Calculations on Cs2Cu2SnS4 [Fddd] with r2SCAN+rVV10 yield a unit cell volume (Z = 8) of 2045 Å³ and a volume per atom of 28.40 Å³.
Calculations on SnSi2Ge3 [P1] with PET-OMat-S (machine-learned potential) yield a unit cell volume (Z = 1) of 146.1 Å³.
Calculations on ZrTa2Pd9 [I4/mmm] with r2SCAN yield a unit cell volume of 371.8 Å³ and a number of formula units Z of 2.
With r2SCAN+D3(BJ), we obtain for CuAlTi2O6 [R3] a unit cell volume (hexagonal axes, 30 atoms) of 290.3 Å³.
With PBEsol, we obtain for Ba2PdSe [R-3m] a unit cell volume (hexagonal axes) of 407.1 Å³ and a number of formula units Z of 3.
Calculations on La2NBr2 [R-3m] with r2SCAN+rVV10 yield a unit cell volume (hexagonal axes, 15 atoms) of 393.2 Å³.
Calculations on KNa2NiO3 [Cmcm] with PBE+U yield a unit cell volume (Z = 4) of 417.2 Å³ and a volume per atom of 14.90 Å³.
Calculations on Co(SCN)2 [P-1] with r2SCAN+rVV10 yield a unit cell volume of 106.0 Å³ and a number of formula units Z of 1.
With revPBE, we obtain for Ti2GaN MAX phase a unit cell volume (8 atoms) of 106.6 Å³.
Calculations on AgI [F-43m] with HSE06 yield a unit cell volume (8 atoms) of 290.7 Å³ and a volume per atom of 36.34 Å³.
With MACE-MPA-0 (machine-learned potential), we obtain for Ba2AgCuSb2 [P-6m2] a unit cell volume (6 atoms) of 183.3 Å³.
With r2SCAN+SOC, we obtain for VW2 [I4/mmm] a unit cell volume of 89.56 Å³, a number of atoms in the cell of 6 and a volume per atom of 14.93 Å³.
With r2SCAN, we obtain for ZnGeO3 [Pmma] a unit cell volume of 118.4 Å³, a number of atoms in the cell of 10 and a volume per atom of 11.84 Å³.
With r2SCAN, we obtain for Y3Zn2Al2Si4 [P63/mmc] a unit cell volume (22 atoms) of 432.7 Å³ and a volume per atom of 19.67 Å³.
With r2SCAN, we obtain for AuOs3O9 [P6/mmm] a unit cell volume (13 atoms) of 169.7 Å³.
Calculations on Ba2Pt3Zn6 [P-62m] with r2SCAN yield a unit cell volume (11 atoms) of 230.7 Å³.